Calculated properties

Q: What does hybrid DFT (HSE06) give for Sr<sub>3</sub>AlHO<sub>4</sub> (I4/mcm, no. 140)?
A: The electronic permittivity is 3.36, the refractive index is 1.83, the birefringence is 0.006, the reflectance below the gap is 0.086 and the electronic polarisability is 13.3 Å³ per formula unit.

Task: estimate the PBE+D3 result for monoclinic Al<sub>2</sub>Mo<sub>3</sub>O<sub>12</sub> (remark: D3 may have made this false).
Answer: electronic permittivity 3.25